Simulation summary

| Compound | Symmetry | Theory | Result |
|---|---|---|---|
| BiCdO2I | I4mm | r²SCAN | density-of-states mass of the electrons 0.48 mₑ; electron mass in the lightest direction 0.22 mₑ; electron mass in the heaviest direction 2.29 mₑ; electrons' distance to the next band at their edge 1.96 eV; density-of-states mass of the holes 5.57 mₑ; hole mass in the lightest direction 0.66 mₑ |
| ThTe2I2 | C2/m | r2SCAN+rVV10 | density-of-states mass of the electrons 1.46 mₑ; electron mass in the lightest direction 0.16 mₑ; electron mass in the heaviest direction 3.58 mₑ; electrons' distance to the next band at their edge 0.80 eV; density-of-states mass of the holes 4.23 mₑ; hole mass in the lightest direction 0.70 mₑ |
| RhTe6I3 | R-3c | r2SCAN+D4 | density-of-states mass of the electrons 0.76 mₑ; electrons' least distance to the next band, among the states near their edge 0.31 eV; electron mass in the lightest direction 0.20 mₑ; electron mass in the heaviest direction 0.53 mₑ; electrons' distance to the next band at their edge 0.51 eV; density-of-states mass of the holes 2.76 mₑ |
| CaGa2SiO6 | P21 | r²SCAN | density-of-states mass of the electrons 0.45 mₑ; electron mass in the lightest direction 0.44 mₑ; electron mass in the heaviest direction 0.48 mₑ; electrons' distance to the next band at their edge 1.98 eV; density-of-states mass of the holes 11.31 mₑ; hole mass in the lightest direction 1.97 mₑ |
| AgNbS2 | P63/mmc | r2SCAN+rVV10 | density-of-states mass of the electrons 1.71 mₑ; electron mass in the lightest direction 0.28 mₑ; electron mass in the heaviest direction 0.58 mₑ; electrons' distance to the next band at their edge 1.13 eV; density-of-states mass of the holes 2.08 mₑ; hole mass in the lightest direction 0.79 mₑ |
| InHfS3Cl | Pmma | r2SCAN+rVV10 | density-of-states mass of the electrons 1.42 mₑ; electron mass in the lightest direction 0.44 mₑ; electron mass in the heaviest direction 3.86 mₑ; electrons' distance to the next band at their edge 0.02 eV; density-of-states mass of the holes 1.22 mₑ; hole mass in the lightest direction 0.23 mₑ |
| BaGaSbO | Pmn21 | r²SCAN | density-of-states mass of the electrons 0.24 mₑ; electron mass in the lightest direction 0.09 mₑ; electron mass in the heaviest direction 0.92 mₑ; electrons' distance to the next band at their edge 0.29 eV; density-of-states mass of the holes 0.82 mₑ; hole mass in the lightest direction 0.11 mₑ |
| RbAcSiSe4 | P21/m | r2SCAN+rVV10 | density-of-states mass of the electrons 1.05 mₑ; electron mass in the lightest direction 0.46 mₑ; electron mass in the heaviest direction 3.54 mₑ; electrons' distance to the next band at their edge 0.50 eV; density-of-states mass of the holes 2.52 mₑ; hole mass in the lightest direction 0.23 mₑ |
| LuSbO4 | I41/a | r²SCAN | density-of-states mass of the electrons 0.38 mₑ; electron mass in the lightest direction 0.37 mₑ; electron mass in the heaviest direction 0.42 mₑ; electrons' distance to the next band at their edge 2.50 eV; density-of-states mass of the holes 17.36 mₑ; hole mass in the lightest direction 4.20 mₑ |
| bismuth thioiodide | P4/nmm | r2SCAN+rVV10 | density-of-states mass of the electrons 0.61 mₑ; electron mass in the lightest direction 0.14 mₑ; electron mass in the heaviest direction 0.86 mₑ; electrons' distance to the next band at their edge 0.43 eV; density-of-states mass of the holes 7.42 mₑ; hole mass in the lightest direction 0.72 mₑ |
| ZrGeTe3Se | Pmn21 | r2SCAN+rVV10 | density-of-states mass of the electrons 1.29 mₑ; electron mass in the lightest direction 0.43 mₑ; electron mass in the heaviest direction 1.10 mₑ; electrons' distance to the next band at their edge 0.00 eV; density-of-states mass of the holes 1.29 mₑ; hole mass in the lightest direction 0.75 mₑ |
| thallium antimony disulfide | R-3m | r2SCAN+rVV10 | density-of-states mass of the electrons 0.40 mₑ; electron mass in the lightest direction 0.17 mₑ; electron mass in the heaviest direction 0.19 mₑ; electrons' distance to the next band at their edge 1.29 eV; density-of-states mass of the holes 0.19 mₑ; hole mass in the lightest direction 0.17 mₑ |